Calculated properties

Formula	Space group	Functional	Result
MgH2	Pnma	r2SCAN	m_h* along a 0.33 m₀; m_h* (∥ b) 0.72 m₀; m*_h,∥c 1.5 m₀
AgGeF6	No. 12	r2SCAN+rVV10	m_h* (∥ b) 1.3 m₀; hole eff. mass (2° from c) 3.3 m₀
SrZrV2O8	No. 164	r2SCAN	in-plane (ab) hole effective mass 1.4 m₀
SrSeO4	P21/c	r2SCAN	hole eff. mass (10° from ab-plane normal) 7.0 m₀; m_h* (∥ b) 7.2 m₀; hole effective mass m_h* at 10° from [100] 21 m₀
MnV(PO4)2	No. 11	r2SCAN+U	effective mass of holes at an angle of 9° to [101] 1.3 m₀; m_h* (∥ b) 3.2 m₀; effective mass of holes at an angle of 29° to [10−1] 9.8 m₀
BiI2Br	No. 12	r2SCAN+rVV10	effective mass of holes at an angle of 14° to [10−1] 0.56 m₀; effective mass of holes at an angle of 13° to [101] 1.2 m₀; m_h* (∥ b) 1.9 m₀
C15H10Br2N2O2	No. 2	r2SCAN+rVV10	hole effective mass m_h* at 4° from [100] 4.0 m₀; effective hole mass at 6 degrees from the direction perpendicular to the a–c plane 16 m₀
KFeHfS3	P21/m	r2SCAN	m_h* (∥ b) 4.8 m₀; hole effective mass m_h* at 5° from [100] 14 m₀
GdMn3V4O12	No. 148	r2SCAN+U	in-plane (ab) hole effective mass 9.2 m₀; m*_h,∥c 6.3 m₀
Rb3TiBr6	No. 14	r2SCAN+U+rVV10	m_h* (∥ b) 11 m₀
C6H4AgN3O3	No. 14	r2SCAN+rVV10	m_h* (∥ b) 4.5 m₀
Gd2O2IBr	No. 99	r2SCAN+rVV10	in-plane (ab) hole effective mass 0.58 m₀
Cs2Li14Pb3O14	Immm	r2SCAN	m_h* along a 1.9 m₀; m_h* (∥ b) 6.0 m₀; m*_h,∥c 11 m₀
Li4CrSbPo2O12	No. 1	r2SCAN	effective mass of holes at an angle of 9° to [110] 4.0 m₀; effective mass of holes at an angle of 13° to [1−10] 5.7 m₀; hole eff. mass (3° from ab-plane normal) 23 m₀
(H3O)2ZrF6	No. 15	r2SCAN+rVV10	valence-band hole effective mass at an angle of 13° to the reciprocal axis a* 9.2 m₀; hole eff. mass (13° from c) 40 m₀; m_h* (∥ b) 48 m₀
K2MgUS4	P2/m	r2SCAN+rVV10	m_h* (∥ b) 0.58 m₀; hole effective mass along [101] 26 m₀
Ca13Y6F43	R3	r2SCAN	in-plane (ab) hole effective mass 24 m₀
K2TlCrBr6	P21/c	r2SCAN+U+rVV10	hole eff. mass (10° from ab-plane normal) 2.4 m₀; hole effective mass m_h* at 10° from [100] 3.2 m₀; m_h* (∥ b) 3.6 m₀
C8H5F	No. 4	r2SCAN+rVV10	valence-band hole effective mass at an angle of 3° to the reciprocal axis a* 2.1 m₀; m_h* (∥ b) 5.7 m₀; hole eff. mass (3° from c) 17 m₀
Tl2Pb2TeO6	No. 12	r2SCAN	m_h* (∥ b) 0.59 m₀; valence-band hole effective mass at an angle of 4° to the reciprocal axis a* 1.2 m₀; hole eff. mass (4° from c) 9.9 m₀
CuNiSbS4	No. 74	r2SCAN	m_h* (∥ b) 0.67 m₀; m_h* along a 1.3 m₀; m*_h,∥c 3.2 m₀
Sr2MnSnSe5	No. 36	r2SCAN+rVV10	m*_h,∥c 0.96 m₀; m_h* (∥ b) 5.0 m₀; m_h* along a 8.1 m₀
EuYAuTe3	No. 63	r2SCAN+rVV10	m_h* along a 2.8 m₀; m*_h,∥c 17 m₀; m_h* (∥ b) 33 m₀
C16H14ClNO3S	No. 1	r2SCAN+rVV10	hole effective mass m_h* at 3° from [100] 9.0 m₀; hole eff. mass (18° from c) 24 m₀